Simulation summary

Task: estimate the LAK result for CuAu3 in No. 194 (remark: doubtful: it includes the strain energy of another functional's geometry).
Answer: relative total energy (Pm-3m phase taken as zero) 2.97 meV per atom

Task: estimate the BLYP result for AlPd3 in No. 139 (remark: doubtful: it includes the strain energy of another functional's geometry).
Answer: relative total energy (Pm-3m phase taken as zero) -13.82 meV per atom